{"formula": "Hf2As", "sg": "I4/mmm", "xc": "PBEsol", "cell volume per atom [Å^3/atom]": 19.0}
{"formula": "Zr3Ba8Sb4O24", "sg": "I4/mmm", "xc": "r2SCAN", "remark": "without LO-TO splitting", "highest Γ-point phonon frequency [1/cm]": 795}